Calculated properties

According to optB86b-vdW, CsGdZnTe3 [Cmcm] has a Gd spin moment of 6.89 μ_B.
According to AM05, LiGdF4 [I41/a] has a Gd spin moment of 6.82 μ_B.